Task: estimate the PBEsol result for a dilute Cl solute in Ti2NbC3 [Pnma].
Answer: heat of solution of Cl on C's site -0.12 eV, heat of solution of Cl on C's site at saturation 2.03 eV and change of volume by one atom of Cl on C's site 9.9 Å³